{"formula": "FrCsH2O2", "sg": "Cm, no. 8", "xc": "DFT-r2SCAN", "volume of the conventional unit cell (12 atoms) [Å³]": 231.3, "volume per atom [Å³]": 19.27}